Calculated properties

| compound | space group | functional | result |
|---|---|---|---|
| tantalum niobium molybdenum carbide (Ta₂NbMoC₄) | No. 160 | DFT-PBE | unit cell volume (hexagonal axes, Z = 3) 264.8 Å³ |
| zirconium titanium sulfide (ZrTi₂S) | No. 63 | BEEF-vdW | unit cell volume (16 atoms) 263.4 Å³ |
| C₁₇Fe₅PdO₁₆ | No. 2 | HSE06+D3 | unit cell volume (Z = 2) 1162 Å³; volume per atom 14.89 Å³ |
| Ga₄BPAs₄ | No. 44 | PET-MAD-S 1.6 (machine-learned potential) | unit cell volume 404.5 Å³; number of atoms in the cell 20 |